DFT results

r2SCAN+D3(BJ) predicts that orthorhombic S₂Si (uniaxial [010] strain of -2.25%) has a maximum first-shell S–neighbour separation r_max of 2.129 Å.